Simulation summary

Calculations on tetragonal Na2PtH4 (No. 139) with DFT (PBE) yield a unit-cell volume of 186.8 Å³, a number of atoms in the cell of 14 and a volume per atom of 13.34 Å³.
With mBEEF, we obtain for AgPtSb (F-43m) a unit-cell volume of 244.9 Å³ and a number of atoms in the cell of 12.
Calculations on orthorhombic FeMoO4Br (No. 44) with r2SCAN+U+rVV10 yield a unit-cell volume of 254.1 Å³ and a number of atoms in the cell of 14.
With r2SCAN+rVV10, we obtain for PbRu15C64O64 (C2/m) a unit-cell volume (288 atoms) of 4473 Å³ and a volume per atom of 15.53 Å³.
With PET-OMAD-S (machine-learned potential), we obtain for orthorhombic ZrHfSi2 (No. 47) a unit-cell volume of 69.28 Å³, a number of formula units Z of 1 and a volume per atom of 17.32 Å³.
Calculations on orthorhombic Ni2ZrSi (No. 63) with DFT (r2SCAN) yield a unit-cell volume of 218.4 Å³, a number of atoms in the cell of 16 and a volume per atom of 13.65 Å³.
With DFT (PBEsol), we obtain for rhombohedral CaZn2Si (No. 166) a unit-cell volume (hexagonal axes) of 233.1 Å³ and a number of formula units Z of 3.
With PET-OMat-S (machine-learned potential), we obtain for orthorhombic Ca4InGa5Si2 (No. 44) a unit-cell volume of 565.4 Å³, a number of atoms in the cell of 24 and a volume per atom of 23.56 Å³.
Calculations on orthorhombic KRbCdFCl3 (No. 44) with hybrid DFT (HSE06) yield a unit-cell volume (14 atoms) of 382.8 Å³.
With r2SCAN+rVV10, we obtain for monoclinic ZrGeCl6 (No. 12) a unit-cell volume of 418.1 Å³ and a number of atoms in the cell of 16.
Calculations on Ni2MgSn (Fm-3m) with DFT (PBE) yield a unit-cell volume (16 atoms) of 243.5 Å³.
Calculations on orthorhombic Ag2MgSiS4 (No. 31) with DFT (r2SCAN) yield a unit-cell volume (Z = 2) of 345.8 Å³.